At the DFT-r2SCAN level, ScAlB4 [Immm] shows a solar absorptance of a flat surface of 50 %, a −ε′/ε″ (555 nm) of 0.00, a reflectivity R(λ = 555 nm) of 41 %, a daylight transmittance at a film thickness of 10 nm of 34 %, a reflectance difference between polarizations at 555 nm of 11 points and a ratio of the second-largest to the largest principal plasma energy of 0.81.

According to r²SCAN+rVV10, Au2HgSn3 [P63/mcm] has a solar absorptance of a flat surface of 21 %, a −ε′/ε″ (633 nm) of 0.99, a reflectivity R(λ = 633 nm) of 78 %, a daylight transmittance at a film thickness of 10 nm of 17 %, a reflectance difference between polarizations at 633 nm of 2 points and a mean imaginary relative permittivity ε″ due to interband transitions in the 800–2500 nm range of 54.5.

At the DFT-r2SCAN level, L10 PdCd shows a solar absorptance of a flat surface of 32 %, a −ε′/ε″ (633 nm) of 0.63, a reflectivity R(λ = 633 nm) of 61 %, a daylight transmittance at a film thickness of 10 nm of 39 %, a reflectance difference between polarizations at 633 nm of 18 points and a ratio of the second-largest to the largest principal plasma energy of 0.73.

According to DFT-r2SCAN, YPt2Ga2 [I4/mmm] has a solar absorptance of a flat surface of 32 %, a −ε′/ε″ (633 nm) of 1.24, a reflectivity R(λ = 633 nm) of 72 % and a daylight transmittance at a film thickness of 10 nm of 49 %.

According to DFT-r2SCAN, Hf2CN [R-3m] has a solar absorptance of a flat surface of 37 %, a −ε′/ε″ (800 nm) of 3.75, a reflectivity R(λ = 800 nm) of 87 %, a daylight transmittance at a film thickness of 10 nm of 70 %, a reflectance difference between polarizations at 800 nm of 9 points and a ratio of the second-largest to the largest principal plasma energy of 1.

At the DFT-r2SCAN level, Li9Al4Sn5 [P-3m1] shows a solar absorptance of a flat surface of 42 %, a −ε′/ε″ (800 nm) of 0.00, a reflectivity R(λ = 800 nm) of 52 %, a daylight transmittance at a film thickness of 10 nm of 16 %, a reflectance difference between polarizations at 800 nm of 17 points and a ratio of the second-largest to the largest principal plasma energy of 1.

According to r²SCAN+rVV10, HfZrAsBr2 [P3m1] has a solar absorptance of a flat surface of 54 %, a −ε′/ε″ (633 nm) of 0.00 and a reflectivity R(λ = 633 nm) of 30 %.

At the DFT-r2SCAN level, LiHgZn [Pnma] shows a solar absorptance of a flat surface of 24 %, a −ε′/ε″ (250 nm) of 1.79, a reflectivity R(λ = 250 nm) of 69 %, a daylight transmittance at a film thickness of 10 nm of 28 % and a reflectance difference between polarizations at 250 nm of 9 points.

At the DFT-r2SCAN level, Zr2Ni12P7 [P-6] shows a solar absorptance of a flat surface of 46 %, a −ε′/ε″ (633 nm) of 0.00, a reflectivity R(λ = 633 nm) of 48 %, a daylight transmittance at a film thickness of 10 nm of 31 %, a reflectance difference between polarizations at 633 nm of 6 points and a ratio of the second-largest to the largest principal plasma energy of 0.64.

At the DFT-r2SCAN level, ScNb2AlC2 [P63/mmc] shows a solar absorptance of a flat surface of 49 %, a −ε′/ε″ (633 nm) of 0.00, a reflectivity R(λ = 633 nm) of 51 %, a reflectance difference between polarizations at 633 nm of 2 points and a ratio of the second-largest to the largest principal plasma energy of 1.

According to DFT-r2SCAN, Li2PtAl [F-43m] has a solar absorptance of a flat surface of 20 %, a −ε′/ε″ (633 nm) of 2.46, a reflectivity R(λ = 633 nm) of 84 % and a daylight transmittance at a film thickness of 10 nm of 42 %.

At the DFT-r2SCAN level, Mg2RhSi [F-43m] shows a solar absorptance of a flat surface of 48 %, a −ε′/ε″ (633 nm) of 0.00, a reflectivity R(λ = 633 nm) of 32 %, a daylight transmittance at a film thickness of 10 nm of 36 %, a reflectance difference between polarizations at 633 nm of 0 points and a mean imaginary relative permittivity ε″ due to interband transitions in the 800–2500 nm range of 8.4.

At the DFT-r2SCAN level, Ni12P5 [I4/m] shows a solar absorptance of a flat surface of 44 %, a −ε′/ε″ (633 nm) of 0.15, a reflectivity R(λ = 633 nm) of 55 %, a reflectance difference between polarizations at 633 nm of 4 points, a ratio of the second-largest to the largest principal plasma energy of 0.84 and a daylight transmittance at a film thickness of 10 nm of 28 %.

According to DFT-r2SCAN, Na2Hg3PbBi4 [P4/mmm] has a solar absorptance of a flat surface of 31 %, a −ε′/ε″ (633 nm) of 0.50, a reflectivity R(λ = 633 nm) of 64 %, a daylight transmittance at a film thickness of 10 nm of 21 %, a reflectance difference between polarizations at 633 nm of 20 points and a ratio of the second-largest to the largest principal plasma energy of 1.

According to r²SCAN+rVV10, niobium ditelluride [R-3m] has a solar absorptance of a flat surface of 58 % and a red-green coordinate a* minus yellow-blue coordinate b* of 1.

According to DFT-r2SCAN, Y2Ru2Ge [Immm] has a solar absorptance of a flat surface of 43 %, a −ε′/ε″ (633 nm) of 0.00, a reflectivity R(λ = 633 nm) of 50 %, a daylight transmittance at a film thickness of 10 nm of 27 %, a reflectance difference between polarizations at 633 nm of 12 points and a mean imaginary relative permittivity ε″ due to interband transitions in the 800–2500 nm range of 39.1.